First-principles data

- Ti4SiCN (Cmc21, orthorhombic): DFT (r2SCAN) mean nearest-neighbour (NN) distance of carbon for a coordination number of 6 2.134 Å